Calculated properties

Task: estimate the PET-MAD-S 1.6 (machine-learned potential) result for ZrSnO4 (space group I41/amd).
Answer: lowest optical phonon at the zone centre (negative if imaginary) 77.35 cm⁻¹

Q: What does DFT-r2SCAN give for the Mg-Y-Lu-In compound Mg2Y2LuIn (space group No. 164) (+1.5% biaxial strain in (0001), no Poisson relaxation)?
A: The lowest optical phonon at the zone centre (negative if imaginary) is 73.78 cm⁻¹.

Q: What does PET-OMAD-S (machine-learned potential) give for Cd1 S3 Se1 Zn3 (space group No. 156)?
A: The lowest optical phonon at the zone centre (negative if imaginary) is 39.60 cm⁻¹, the mean lattice thermal conductivity at 300 K is 9.688 W/(m K), the lattice thermal conductivity across the c axis at 300 K is 10.68 W/(m K), the lattice thermal conductivity along the c axis at 300 K is 7.699 W/(m K) and the mean lattice thermal conductivity at 300 K with a single isotope of each element is 10.13 W/(m K).

Q: What does DFT (LDA) give for 2H-MoTe2 (space group P63/mmc) (+3.6% shear strain between [11-20] and [0001])?
A: The lowest optical phonon at the zone centre (negative if imaginary) is 24.46 cm⁻¹.

Task: estimate the PET-MAD-S 1.6 (machine-learned potential) result for C3 Si3 Sn2 (space group No. 6).
Answer: lowest optical phonon at the zone centre (negative if imaginary) 67.03 cm⁻¹

Q: What does DFT-PBEsol give for ordered LiMg0.5Zn0.5 (space group No. 225)?
A: The lowest optical phonon at the zone centre (negative if imaginary) is 136.8 cm⁻¹, the electron-phonon coupling constant λ is 0.499 and the electrons' mean free path at 300 K is 9.420 nm.

Q: What does DFT (LDA) give for r-BN (space group No. 160) (at 1.5 gigapascals)?
A: The lowest optical phonon at the zone centre (negative if imaginary) is 713.0 cm⁻¹.

Task: estimate the DFT-PBEsol result for Br2 Cl1 In2 Rb1 (space group No. 139).
Answer: lowest optical phonon at the zone centre (negative if imaginary) 18.24 cm⁻¹, mean electronic relative permittivity 5.158 and long-wavelength refractive index (mean over directions) 2.271

Q: What does DFT (LDA) give for AgSnF6 (silver tin fluoride) (space group No. 2) (remark: doubtful)?
A: The lowest optical phonon at the zone centre (negative if imaginary) is 98.56 cm⁻¹.

Task: estimate the PET-OMat-S (machine-learned potential) result for ordered Al0.25Ga0.75Y (space group No. 123).
Answer: lowest optical phonon at the zone centre (negative if imaginary) 66.78 cm⁻¹

Q: What does PET-OMat-S (machine-learned potential) give for C5 Hf1 Nb2 Si2 (space group No. 160)?
A: The lowest optical phonon at the zone centre (negative if imaginary) is 38.11 cm⁻¹.

Q: What does PET-MAD-S 1.6+D3(BJ) (machine-learned potential) give for LiTaRuGe (lithium tantalum ruthenium germanide) (space group No. 216)?
A: The lowest optical phonon at the zone centre (negative if imaginary) is 174.4 cm⁻¹, the mean lattice thermal conductivity at 300 K is 15.98 W/(m K) and the mean lattice thermal conductivity at 300 K with a single isotope of each element is 17.25 W/(m K).

Q: What does PET-MAD-S 1.6 (machine-learned potential) give for Ba2LaTaO6 (barium lanthanum tantalum oxide) (space group No. 12)?
A: The lowest optical phonon at the zone centre (negative if imaginary) is 50.93 cm⁻¹.

Q: What does MACE-MPA-0 (machine-learned potential) give for the Ca-Ag-Ga compound CaAg3Ga2 (space group No. 65) ((001) plane strained biaxially by -2%)?
A: The lowest optical phonon at the zone centre (negative if imaginary) is 22.45 cm⁻¹.

Q: What does r2SCAN+D3(BJ) give for SrSnO3 (strontium tin oxide) (space group No. 74)?
A: The lowest optical phonon at the zone centre (negative if imaginary) is 74.38 cm⁻¹, the mean electronic relative permittivity is 3.944 and the long-wavelength refractive index (mean over directions) is 1.986.

Q: What does r2SCAN+D3(BJ) give for ordered In0.5Ga0.5Se (space group No. 156) (at 1 gigapascals)?
A: The lowest optical phonon at the zone centre (negative if imaginary) is 22.09 cm⁻¹.

Task: estimate the DFT-r2SCAN result for the Ir-Pt compound IrPt (space group No. 129) (at the lattice parameters of FePt) (remark: doubtful: it relaxed to a cell whose proportions differ from the given one's by over 8%).
Answer: lowest optical phonon at the zone centre (negative if imaginary) 120.7 cm⁻¹

Q: What does EAM (force field) give for the Ni-Cu compound Ni3Cu2 (space group No. 166) (at 8 gigapascals)?
A: The lowest optical phonon at the zone centre (negative if imaginary) is 88.07 cm⁻¹.

Q: What does DFT-PBEsol give for CdMg3O4 (space group P-4m2)?
A: The lowest optical phonon at the zone centre (negative if imaginary) is 86.44 cm⁻¹.

Q: What does GFN1-xTB (tight binding) give for Al2 As4 In3 Sb1 (space group No. 160)?
A: The lowest optical phonon at the zone centre (negative if imaginary) is -37.99 cm⁻¹.

Task: estimate the GAM result for Al1 As1 In1 Sb1 (space group No. 17).
Answer: lowest optical phonon at the zone centre (negative if imaginary) 51.99 cm⁻¹

Task: estimate the rVV10 result for PbCl4 (space group I-42m).
Answer: lowest optical phonon at the zone centre (negative if imaginary) 56.16 cm⁻¹

Q: What does r2SCAN+rVV10 give for CrAlS3 (chromium aluminum sulfide) (space group No. 36)?
A: The lowest optical phonon at the zone centre (negative if imaginary) is 83.41 cm⁻¹.

Q: What does PET-OMAD-S (machine-learned potential) give for Al2 B2 Ga1 Sb5 (space group No. 44)?
A: The lowest optical phonon at the zone centre (negative if imaginary) is 46.07 cm⁻¹, the mean lattice thermal conductivity at 300 K is 16.19 W/(m K) and the mean lattice thermal conductivity at 300 K with a single isotope of each element is 16.84 W/(m K).

Q: What does DFT-PBEsol give for the Cr-Al compound CrAl3 (space group No. 139) (remark: not the ground state)?
A: The lowest optical phonon at the zone centre (negative if imaginary) is 220.8 cm⁻¹.

Q: What does DFT-PBEsol give for Ti2SnN (titanium tin nitride) (space group No. 166) (at the lattice parameters of Ti2GeN)?
A: The lowest optical phonon at the zone centre (negative if imaginary) is 135.1 cm⁻¹.

Task: estimate the DFT-r2SCAN result for Ba1 Ge2 Pd1 Si1 (space group No. 107).
Answer: lowest optical phonon at the zone centre (negative if imaginary) 109.8 cm⁻¹

Q: What does DFT-HSE06 give for the Ti-Pt-Cu compound TiPtCu (space group No. 129)?
A: The lowest optical phonon at the zone centre (negative if imaginary) is 95.53 cm⁻¹.

Measurements on unstrained AlN (P63mc) find a refractive index of 2.1 (infrared). Measurements on unstrained AlN (zinc blende, F-43m) find an electronic permittivity of 4.2.
Task: estimate the DFT-r2SCAN result for AlN (space group F-43m) (-1% uniaxial strain along [110]).
Answer: lowest optical phonon at the zone centre (negative if imaginary) 663.5 cm⁻¹, mean electronic relative permittivity 4.248 and long-wavelength refractive index (mean over directions) 2.061

Task: estimate the DFT-PBEsol result for Y2Sc2CSb2 (space group I4/mmm).
Answer: lowest optical phonon at the zone centre (negative if imaginary) 83.18 cm⁻¹, resistivity from phonons at 300 K (in the basal plane) 65.59 μΩ cm, resistivity from phonons at 300 K (along c) 81.41 μΩ cm, electron-phonon coupling constant λ 0.469 and electrons' mean free path at 300 K 2.719 nm

Q: What does DFT-PBEsol give for Ag2PdO2 (silver palladium oxide) (space group No. 71)?
A: The lowest optical phonon at the zone centre (negative if imaginary) is 31.99 cm⁻¹.

Task: estimate the DFT-PBEsol result for the Sc-Ti-Fe compound ScTiFe4 (space group No. 216) (remark: doubtful).
Answer: lowest optical phonon at the zone centre (negative if imaginary) 191.4 cm⁻¹